Simulation summary

monoclinic Cs2Na2SnSi11As10P2 in Pm
functional: r2SCAN
cell volume V: 783.2 Å³
number of formula units Z: 1

CH3N3O2Se in P-1
functional: rVV10
cell volume V (20 atoms): 235.8 Å³

Co6NiTa2V2 in P3m1
functional: PBEsol
cell volume V: 133.4 Å³
number of atoms in the cell: 11

monoclinic YCs2BiSeS3 in Pm
functional: r2SCAN
cell volume V: 246.7 Å³
number of atoms in the cell: 8

monoclinic InAlPSb in Pm
functional: PBEsol
cell volume V: 217.0 Å³
number of formula units Z: 2

rock-salt NbC in Fm-3m
functional: PBEsol
cell volume V: 88.11 Å³
number of atoms in the cell: 8

orthorhombic WTeO6 in Pmma
functional: r2SCAN
cell volume V: 215.3 Å³
number of formula units Z: 2

PbHfO3 in I4/m
functional: MACE-MPA-0 (machine-learned potential)
cell volume V (40 atoms): 706.7 Å³
volume per atom: 17.67 Å³

cubic CaTa2O6 in Fm-3m
functional: r2SCAN
cell volume V: 486.4 Å³
number of atoms in the cell: 36
volume per atom: 13.51 Å³

rhombohedral MgTa4H6 in R-3m
functional: r2SCAN
cell volume V (hexagonal axes, Z = 3): 327.4 Å³

C16H13N3O4 in P-1
functional: r2SCAN+rVV10
cell volume V (72 atoms): 663.8 Å³

trigonal CaBe2P2 in P-3m1
functional: r2SCAN
cell volume V: 80.05 Å³
number of atoms in the cell: 5

SnCdSSe in Pmm2
functional: PET-OMat-S (machine-learned potential)
cell volume V: 128.6 Å³
number of formula units Z: 1

rhombohedral LiNbSe3 in R3c
functional: r2SCAN
cell volume V (hexagonal axes, 30 atoms): 674.5 Å³

ErNiSn in Pnma
functional: r2SCAN
cell volume V: 236.0 Å³
number of atoms in the cell: 12
volume per atom: 19.67 Å³

2H-WTe2
functional: rVV10
cell volume V (Z = 2): 159.8 Å³

hexagonal RuGe in P6/mmm
functional: PBEsol
cell volume V (Z = 3): 98.16 Å³

rhombohedral NbV2MoO6 in R3
functional: PBEsol
remark: doubtful
cell volume V (hexagonal axes, Z = 3): 307.3 Å³

tetragonal Zr4PtCu in I422
functional: PBEsol
cell volume V (12 atoms): 228.3 Å³

monoclinic C4Nb5Mo3 in Cm
functional: BEEF-vdW
cell volume V: 325.3 Å³
number of atoms in the cell: 24

orthorhombic ScTi5Pd6 in Immm
functional: r2SCAN
cell volume V: 380.9 Å³
number of formula units Z: 2
volume per atom: 15.87 Å³

Heusler TiAlRu2 in Fm-3m
functional: MACE-MPA-0 (machine-learned potential)
cell volume V: 228.0 Å³
number of atoms in the cell: 16

orthorhombic In4AuSb2As3 in Imm2
functional: BEEF-vdW
cell volume V: 640.3 Å³
number of atoms in the cell: 20

tetragonal CsAcNb2O7 in P4/mmm
functional: HSE06
cell volume V: 175.9 Å³
number of formula units Z: 1
volume per atom: 15.99 Å³